Calculations on a vacant S site (Va(S)) in Y2ScInS6 in R3 (on the 9b lattice site at 0.04, 0.68, 0.27) with DD-RSH-CAM (remark: further charges may be stable) yield a transition level above valence band (+2/0) of 1.91 eV and a transition level below conduction band (+2/0) of 1.17 eV. With r²SCAN+U, we obtain for a statistically disordered mixed crystal of CaV0.5Fe0.5O3 in Pnma a mixing energy of -86.6 meV/atom, an interaction parameter of -1.733 eV per shared site, a net spin moment of 0.00 μB/atom, a density of 4.20 g/cm³ and a volume above Vegard's law of 4.0 %.